DFT results

When skutterudite Ge3Ir2S3 is calculated with DD-r²SCANH with spin-orbit coupling, the calculated band gap is 1.54 eV.
When Rb2Cu(H2P2O7)2·2H2O (P-1) is calculated with DFT-HSE06, the calculated band gap is 4.57 eV.